DFT results

r²SCAN+rVV10 gives 1T'-WTe2 [P21/m] a bulk modulus K of 42 GPa.
PBEsol gives hexagonal GaMo2B [P63/mmc, #194] a bulk modulus K of 208 GPa.
r²SCAN+rVV10 predicts that TeSO5 [P-1] has a bulk modulus K of 46 GPa.
PBEsol predicts that BaSrZnMoO6 [F-43m] has a bulk modulus K of 146 GPa.
r2SCAN gives orthorhombic YbSb2S4 [Pnma, #62] a bulk modulus K of 29 GPa.
r2SCAN gives orthorhombic WTi2Si6 [C222, #21] a bulk modulus K of 178 GPa.
r²SCAN+rVV10 gives CsScUS5 [Cmcm] a bulk modulus K of 39 GPa.
MACE-MPA-0 (machine-learned potential) predicts that orthorhombic Mg2Sr2SiGe [Pmc21, #26] has a bulk modulus K of 42 GPa.
r2SCAN predicts that RhGe2 [C2/m] has a bulk modulus K of 140 GPa.
r2SCAN gives Mg6Ga2Al [C2/m] a bulk modulus K of 49 GPa.
r2SCAN predicts that TiV2N [P4/nmm] has a bulk modulus K of 200 GPa.
r2SCAN gives hexagonal Ag3MgCa2 [P63/mmc, #194] a bulk modulus K of 50 GPa.
r2SCAN predicts that Sc2TaCo3 [Cmmm] has a bulk modulus K of 136 GPa.
r2SCAN predicts that tetragonal Ga2Ru3Fe [P4/mmm, #123] has a bulk modulus K of 230 GPa.
r2SCAN predicts that triclinic Hf6PaGdO16 [P1, #1] has a bulk modulus K of 167 GPa.
r2SCAN gives Cu2ZnTeO6 [C2/c] a bulk modulus K of 136 GPa.
r²SCAN+rVV10 gives cubic Cs2NaBiCl6 (caesium sodium bismuth chloride) [Fm-3m, #225] a bulk modulus K of 24 GPa.
Stillinger-Weber (force field) gives orthorhombic Hg3SSeTe [Imm2, #44] a bulk modulus K of 51 GPa.
r2SCAN predicts that triclinic CaSrAs2O7 [P-1, #2] has a bulk modulus K of 66 GPa.
r2SCAN predicts that trigonal Al3BC [P3m1, #156] has a bulk modulus K of 93 GPa.
PBEsol predicts that Ga4Se3S5 [P1] has a bulk modulus K of 25 GPa.